Computed values

compound, space group, theory, result
Hf3C2O, "C2/m, monoclinic", r2SCAN, interband ε2 (3 eV) 4.6; interband ε2 (5 eV) 7.0
ordered Zr0.25Ti0.75Sb0.5As0.5, "P3m1, trigonal", r2SCAN, interband ε2 (3 eV) 16; interband ε2 (5 eV) 8.8
La5Sn3Cl, "P6_3/mcm, hexagonal", r2SCAN, interband ε2 (0.5 eV) 21; interband ε2 (0.75 eV) 18; interband ε2 (1 eV) 23; interband ε2 (1.25 eV) 18; interband ε2 (1.5 eV) 16; interband ε2 (2 eV) 14
LaNiSi3, "Cmmm, orthorhombic", r2SCAN, interband ε2 (3 eV) 13; interband ε2 (5 eV) 12
ordered Ba0.5Sr0.5Au, "Amm2, orthorhombic", r2SCAN, interband ε2 (3 eV) 6.3; interband ε2 (5 eV) 5.3
Ti3PtO, Cmcm, r2SCAN, interband ε2 (3 eV) 13; interband ε2 (5 eV) 8.9
Sc4Ru7Si6, "Im-3m, cubic", r2SCAN, interband ε2 (0.5 eV) 56; interband ε2 (0.75 eV) 37; interband ε2 (1 eV) 40; interband ε2 (1.25 eV) 28; interband ε2 (1.5 eV) 16; interband ε2 (2 eV) 21
HfCuZn2, Cmcm, r2SCAN, interband ε2 (0.5 eV) 47; interband ε2 (0.75 eV) 35; interband ε2 (1 eV) 33; interband ε2 (1.25 eV) 33; interband ε2 (1.5 eV) 29; interband ε2 (2 eV) 20
AgCo3Pd2Se8, "R3m, rhombohedral", r2SCAN, interband ε2 (3 eV) 11; interband ε2 (5 eV) 4.2
ScZnGaSi, "Pmmm, orthorhombic", r2SCAN, interband ε2 (3 eV) 15; interband ε2 (5 eV) 11
SrIrAl3, "Imma, orthorhombic", r2SCAN, interband ε2 (0.5 eV) 21; interband ε2 (0.75 eV) 17; interband ε2 (1 eV) 12; interband ε2 (1.25 eV) 15; interband ε2 (1.5 eV) 16; interband ε2 (2 eV) 19
Ca2Pt2Au, "Immm, orthorhombic", r2SCAN, interband ε2 (0.5 eV) 21; interband ε2 (0.75 eV) 22; interband ε2 (1 eV) 29; interband ε2 (1.25 eV) 21; interband ε2 (1.5 eV) 19; interband ε2 (2 eV) 11